crystal  space group  functional  remark  result
orthorhombic Zn3AsTe2  Pbca  r²SCAN+rVV10  -  volume of the conventional unit cell (Z = 8) 1145 Å³
tetragonal BeF2  I-42d  hybrid DFT (HSE06)  -  cell volume V 160.8 Å³; number of atoms in the cell 12
TiNiGe  R-3m  DFT (r2SCAN)  -  unit-cell volume (hexagonal axes) 524.5 Å³; number of formula units Z 12; volume per atom 14.57 Å³
orthorhombic Na2InI3  Immm  DFT (r2SCAN)  -  unit cell volume (12 atoms) 445.4 Å³
cubic Mn3Al  Fm-3m  DFT (PBE)  not the ground state  unit-cell volume 187.2 Å³; number of formula units Z 4
rhombohedral Pb2O3  R-3  SevenNet-0 (machine-learned potential)  -  unit-cell volume (hexagonal axes) 519.1 Å³; number of atoms in the cell 30; volume per atom 17.30 Å³
La4Si4O5N6  P213  DFT (r2SCAN)  -  conventional cell volume 1125 Å³; number of formula units Z 4; volume per atom 14.80 Å³
Zr2BBr2  R-3m  r²SCAN+rVV10  -  cell volume (hexagonal axes) 316.5 Å³; number of formula units Z 3
tetragonal Mo8Si15  I4/mmm  DFT (r2SCAN)  -  conventional cell volume (46 atoms) 616.9 Å³
tetragonal SrAg2As2  I4/mmm  DFT (PBE)  -  cell volume (10 atoms) 226.9 Å³; volume per atom 22.69 Å³
tetragonal MgFeGaO4  P4_122  DFT (r2SCAN)  -  cell volume 289.0 Å³; number of atoms in the cell 28
tetragonal AgGa3  P4/mmm  DFT (r2SCAN)  -  unit cell volume (4 atoms) 70.64 Å³
AgIO3  R3m  DFT (r2SCAN)  -  unit cell volume (hexagonal axes) 262.9 Å³; number of atoms in the cell 15
tetragonal CaCu5Si  P4/mmm  DFT (PBEsol)  -  cell volume (Z = 1) 102.1 Å³; volume per atom 14.59 Å³
ThAu2Tl  Fm-3m  DFT (r2SCAN)  -  conventional cell volume 373.3 Å³; number of formula units Z 4; volume per atom 23.33 Å³
rhombohedral Tl7InO12  R-3  DFT (r2SCAN)  -  unit-cell volume (hexagonal axes, 60 atoms) 883.2 Å³
PdNi3Si4  Pm  PET-OMat-S (machine-learned potential)  -  unit cell volume (8 atoms) 102.9 Å³
monoclinic Pb2NbO2(SeO3)2Cl  P2_1  DFT (PBEsol)  -  unit cell volume 460.6 Å³; number of formula units Z 2
trigonal RhPd8B  P-31m  DFT (r2SCAN)  -  unit-cell volume 142.5 Å³; number of atoms in the cell 10
Ge2(OH)Br  Cm  r²SCAN+rVV10  -  cell volume V (Z = 2) 210.5 Å³; volume per atom 21.05 Å³
monoclinic Eu2Zn3In  Cm  DFT (r2SCAN)  -  unit cell volume (Z = 2) 281.3 Å³
orthorhombic ZrTaCo2  Pmmn  DFT (PBEsol)  -  cell volume V 117.9 Å³; number of atoms in the cell 8
monoclinic ZrW2VSi4  C2/m  PET-OMat-S (machine-learned potential)  -  volume of the unit cell (Z = 2) 247.4 Å³
cubic Tl2WO4  F-43m  r²SCAN+rVV10  -  unit cell volume 525.6 Å³; number of formula units Z 4
YPtH3  Pm-3m  DFT (PBEsol)  -  volume of the unit cell 50.20 Å³; number of atoms in the cell 5
trigonal Cu2ClI  P3m1  GFN1-xTB (tight binding)  -  volume of the conventional unit cell 101.3 Å³; number of formula units Z 1
hexagonal Cs2Pt  P6_3/mmc  r²SCAN+rVV10  -  volume of the unit cell (6 atoms) 217.1 Å³
MgCd3S3Se  Pmm2  hybrid DFT (HSE06)  -  unit cell volume (8 atoms) 162.9 Å³; volume per atom 20.36 Å³
hexagonal YZrCu2Ga2  P-6m2  PET-MAD-S 1.6 (machine-learned potential)  -  cell volume 107.0 Å³; number of formula units Z 1; volume per atom 17.84 Å³
orthorhombic YAg3Al2  Cmmm  PET-OMat-S (machine-learned potential)  -  cell volume (12 atoms) 232.1 Å³; volume per atom 19.34 Å³
orthorhombic CeYbS3  Cmcm  DFT (r2SCAN)  -  volume of the conventional unit cell (20 atoms) 466.2 Å³
monoclinic Ba7IrAu3  Cm  DFT (r2SCAN)  -  volume of the conventional unit cell 883.1 Å³; number of atoms in the cell 22